Crystal  Symmetry  System  Theory  Remark  Result
TaNbC2  P-6m2  at 10 GPa  PET-OMAD-S (machine-learned potential)  without LO-TO splitting  highest zone-center phonon 769 cm⁻¹
Ba4Ga2O7  P21/c  interstitial Ga  r2SCAN with HSE06 band edges  -  zero phonon line (electron capture at charge +2) 2.78 eV; relaxation energy (electron capture at charge +2) 1.13 eV; mean phonon energy (electron capture at charge +2) 54 meV; classical barrier to nonradiative capture (electron capture at charge +2) 0.60 eV; emission peak if radiative (electron capture at charge +2) 1.65 eV; emission width at 300 K (electron capture at charge +2) 0.66 eV
AsBaCdF  #129  uniaxial strain ε = -1.5% along [001]  evGW0@PBEsol  -  calculated smallest direct gap 1.559 eV
CoH6KMg  #149  -  r2SCAN  -  field gradient Vzz (H) 1.11 ×10²¹ V/m²; field gradient's asymmetry (H) 0.45; quadrupole coupling size (H) 0.077 MHz; highest NQR line (H) 0.066 MHz
cuprite (red copper oxide)  -  -  r2SCAN shifted to the HSE06 gap  -  direct absorption at 589 nm 0.00 per μm; efficiency of an ideal solar cell 0.5 μm thick by direct absorption 6.9 %
anhydrous cadmium sulfate  #31  cell parameters taken from MgSO4  PBEsol  -  calculated smallest direct gap 3.889 eV
CHfNZr  #160  -  r2SCAN  -  absorption of a small sphere in water (400 to 700 nm) 27 μm²/μm³; absorption of a small sphere in water (700 to 1350 nm) 10 μm²/μm³
WMoGe4  Cmmm  -  SevenNet-0 (machine-learned potential)  -  formation energy -0.12 eV per atom
GeH6K2O6  #148  -  HSE06  -  calculated band gap 6.26 eV
cubic Laves phase HfZn2(111)  -  slab: large  BEEF-vdW, on RPBE's structures  -  adsorption energy of Cl by BEEF-vdW -2.32 eV; adsorption energy of OH by BEEF-vdW -1.84 eV; adsorption energy of Cl less that of OH by BEEF-vdW -0.48 eV
Ag2Br6Te  #148  cell parameters taken from Ag2TeCl6  TM  -  calculated smallest direct gap 1.901 eV
AuBaMg  #187  neutral Au-on-Mg antisite, 24-atom supercell  HISS  -  density of states within about 0.4 eV of the Fermi level 0.608 states/eV per atom
ruthenium(IV) sulfide(010)  #58  -  r2SCAN  -  surface energy 1.33 J/m²
NiNb2O6  P321  -  HSE06  -  sizes of the largest moments within atomic spheres (Ni) 1.71 μB
O14P2Sr2Te2Zn3  #14  -  r2SCAN  -  elastic constant (C44) 26.6 GPa; elastic constant (C55) 36.5 GPa; elastic constant (C66) 47.8 GPa; elastic constant (C15) -5.6 GPa; elastic constant (C25) -6.3 GPa; elastic constant (C35) -3.9 GPa
LaAuSb2  P4/nmm  -  r2SCAN  -  magnetic moment 0.00 μB per atom
Ga2HgSe2  #166  electrons in the conduction band  r2SCAN+SOC  -  Seebeck coefficient at 900 K (doping 1e+18 per cm³) -628 μV/K; Seebeck coefficient at 900 K (doping 1e+19 per cm³) -431 μV/K; Seebeck coefficient at 900 K (doping 1e+20 per cm³) -242 μV/K; Seebeck coefficient at 900 K (doping 1e+21 per cm³) -104 μV/K
Na4NpO5  #87  -  r2SCAN+U  -  energy above hull 0.0 meV/atom; density 5.28 g/cm³
BaN  #65  -  r2SCAN+rVV10  -  mean Bader basin volume (Ba) 36.2 Å³; mean Bader basin volume (N) 15.4 Å³
B2MgNb2Ru5  #127  -  r2SCAN  -  mean interband ε2 from 800 to 2500 nm 29
CrTiO4  Cmmm  -  r2SCAN  -  density 4.54 g/cm³; energy above competing phases 53 meV/atom; cohesive energy 5.96 eV/atom; states at Fermi level 0.13 per eV per atom
As2PdSn4  #12  -  r2SCAN+rVV10  -  wavelength (dip in reflectance) 490 nm; reflectance (dip in reflectance) 51 %
K2TiO2S  C2/c  -  r2SCAN  -  energy above hull 0.0 meV/atom; cohesive energy 4.87 eV/atom; density 2.75 g/cm³
CoPdZnZr  #216  -  r2SCAN  -  largest spin moment within a sphere 1.57 μB